Q: What does r²SCAN+rVV10 with HSE06 band edges give for a Se-on-Te substitution in trigonal BiGeTe3 (P-31m) (growth conditions most conducive to defect formation)?
A: The formation energy E_f of the defect with charge 0 for a Fermi level at the top of the valence band is 0.01 eV and the formation energy E_f of the defect with charge -2 for a Fermi level at the top of the valence band is 1.69 eV.